Computed values

With r2SCAN with HSE06 band edges, we obtain for an O-on-F antisite defect in BaY2Si2O7F2 (P-1) (site multiplicity 2, Wyckoff letter i, coordinates 0.35, 0.48, 0.07) a unpaired electrons (charge +1) of 0.00, a unpaired electrons (charge 0) of 1 and a unpaired electrons (charge -1) of 0.00.